Calculated properties

Zr4CuPdAs6 (I-42m)
functional: BEEF-vdW
unit cell volume: 457.8 Å³
number of formula units Z: 2